crystal	space group	method	result
In4La5Y2	P2/m, monoclinic	r2SCAN	C11 80.9 GPa; C12 22.4 GPa; C13 27.6 GPa; C22 73.0 GPa; C23 30.3 GPa; C33 84.3 GPa
HfPdRhZr	F-43m, cubic	r2SCAN	unscreened intraband plasma energy 5.95 eV; energy of the lowest-lying plasmon 11.64 eV; LSPR quality factor −ε′/ε″ (λ = 633 nm) 1.1; total solar absorptance of an opaque surface 36 %; VLT (10 nm film) 52 %; interband ε2 averaged over 800–2500 nm 30